DFT results

Task: estimate the r2SCAN+rVV10 result for Al2Ca3Ge2O12Sr (R3m).
Answer: unit-cell volume (hexagonal axes, 60 atoms) 626.4 Å³

Task: estimate the r2SCAN+rVV10 result for CdO4Zn (P2_1/c).
Answer: unit-cell volume 130.1 Å³ and number of formula units Z 2

Task: estimate the DFT-r2SCAN result for Ba8O32Sr23V (P4/mmm).
Answer: unit-cell volume (Z = 1) 1156 Å³

Task: estimate the SevenNet-l3i5 (machine-learned potential) result for ScTa3Zr2 (P-62m).
Answer: unit-cell volume 124.6 Å³ and number of formula units Z 1

Q: What does PET-OMat-S (machine-learned potential) give for As4HgMgPb2 (C2)?
A: The unit-cell volume (16 atoms) is 492.9 Å³.

Task: estimate the DFT-r2SCAN result for Fe3PtNi12 (P4/mmm).
Answer: unit-cell volume 177.6 Å³, number of atoms in the cell 16 and volume per atom 11.10 Å³

Q: What does MACE-MPA-0 (machine-learned potential) give for Al3Li2NiZr3 (P-62m)?
A: The unit-cell volume (9 atoms) is 150.3 Å³.

Q: What does DFT-r2SCAN give for AcIrSi3 (I4mm)?
A: The unit-cell volume (10 atoms) is 189.9 Å³.

Task: estimate the DFT-PBEsol result for LaNbSi (P4/nmm).
Answer: unit-cell volume (Z = 2) 133.1 Å³

Q: What does DFT-PBEsol give for AlMg4Sc5 (P4/mmm)?
A: The unit-cell volume (Z = 1) is 217.7 Å³.

Task: estimate the DFT-PBE result for C40 tantalum disilicide (P6_422).
Answer: unit-cell volume (Z = 3) 132.0 Å³ and volume per atom 14.67 Å³

Task: estimate the DFT-PBE result for γ′-Co3Ta.
Answer: unit-cell volume 47.99 Å³ and number of formula units Z 1

Task: estimate the DFT-HSE06 result for PdPtNi8 (P4/m) (remark: doubtful: it relaxed to a cell whose proportions differ from the given one's by over 8%).
Answer: unit-cell volume 123.4 Å³ and number of formula units Z 1

Task: estimate the DFT-r2SCAN result for Ba2O6SrW (C2/m).
Answer: unit-cell volume 316.8 Å³ and number of formula units Z 2

Task: estimate the r2SCAN+U+rVV10 result for Cl8H2MoRb (P-1).
Answer: unit-cell volume 306.7 Å³ and number of formula units Z 1

Task: estimate the optB88-vdW result for CrSeTe (P3m1).
Answer: unit-cell volume 72.47 Å³ and number of atoms in the cell 3

Task: estimate the DFT-r2SCAN result for Nb7Ta (P4/mmm).
Answer: unit-cell volume 144.3 Å³, number of formula units Z 1 and volume per atom 18.04 Å³

Q: What does r2SCAN+rVV10 give for AuSnZr6 (Pm-3)?
A: The unit-cell volume is 170.7 Å³ and the number of atoms in the cell is 8.

Q: What does DFT-PBE give for zinc-blende zirconium carbide (F-43m)?
A: The unit-cell volume is 131.2 Å³, the number of atoms in the cell is 8 and the volume per atom is 16.40 Å³.

Q: What does PET-MAD-S 1.6 (machine-learned potential) give for AlInLi2S3Se (P1)?
A: The unit-cell volume (8 atoms) is 177.0 Å³ and the volume per atom is 22.13 Å³.

Task: estimate the PET-OMat-S (machine-learned potential) result for CoRhZr2 (R-3m).
Answer: unit-cell volume (hexagonal axes) 205.7 Å³, number of atoms in the cell 12 and volume per atom 17.14 Å³

Q: What does DFT-r2SCAN give for CdMg2ZnTe4 (Cm)?
A: The unit-cell volume is 524.5 Å³ and the number of atoms in the cell is 16.

Q: What does r2SCAN+rVV10 give for trigonal selenium?
A: The unit-cell volume is 80.73 Å³ and the number of atoms in the cell is 3.

Q: What does r2SCAN+rVV10 give for BiCd3Br3 (Pm)?
A: The unit-cell volume (Z = 1) is 236.0 Å³.

Task: estimate the SevenNet-0 (machine-learned potential) result for Ge2SiSn (R3m).
Answer: unit-cell volume (hexagonal axes) 306.3 Å³ and number of atoms in the cell 12

Task: estimate the r2SCAN+rVV10 result for Ca3TeO6 (P21/c).
Answer: unit-cell volume 257.0 Å³ and number of formula units Z 2

Task: estimate the PET-MAD-S 1.6+D3(BJ) (machine-learned potential) result for Al6GaIn4N12Y (P1).
Answer: unit-cell volume 300.0 Å³ and number of formula units Z 1

Task: estimate the SevenNet-l3i5 (machine-learned potential) result for CoGeTi (Pnma).
Answer: unit-cell volume (Z = 4) 166.1 Å³

Task: estimate the r2SCAN+rVV10 result for BaCu4Sr3 (P3m1).
Answer: unit-cell volume 252.9 Å³ and number of formula units Z 1

Task: estimate the vdW-DF3-opt1 result for Ti2Se (P4/nmm).
Answer: unit-cell volume 104.6 Å³ and number of atoms in the cell 6

Task: estimate the rVV10 result for Ge2MgO5Si (P3m1).
Answer: unit-cell volume 121.2 Å³ and number of atoms in the cell 9

Q: What does DFT-HSE06 give for AsBa3O2PSe6 (P3m1)?
A: The unit-cell volume is 373.8 Å³ and the number of formula units Z is 1.